Calculations on MnCr₂GeTe₆ (R3, rhombohedral) with r²SCAN+rVV10 yield a spontaneous magnetization of 0.41 T and a Fermi-level spin polarization of 63 %.
Calculations on Ca₂LaZn₃ (P4/mmm, tetragonal) with r2SCAN yield a spontaneous magnetization of 0.016 T and a Fermi-level spin polarization of 7 %.
With r²SCAN+rVV10, we obtain for CsBiCuBr₆ (P1, triclinic) a spontaneous magnetization of 0.039 T.
Calculations on NaNp₂Cl₈ (C2/m, monoclinic) with r²SCAN+U yield a spontaneous magnetization of 0.25 T.
With r2SCAN, we obtain for Np2AsON (P3m1) a spontaneous magnetization of 0.80 T and a Fermi-level spin polarization of 100 %.
Calculations on Y₂Mg₂Ni₁₅ (R3̄m, rhombohedral) with r2SCAN yield a spontaneous magnetization of 0.27 T and a Fermi-level spin polarization of -57 %.
Calculations on TaCo₄B₂ (Cmmm, orthorhombic) with r2SCAN yield a spontaneous magnetization of 0.92 T and a Fermi-level spin polarization of -26 %.
Calculations on MnRuSb₆ (C2/m, monoclinic) with r²SCAN+rVV10 yield a spontaneous magnetization of 0.17 T and a Fermi-level spin polarization of -11 %.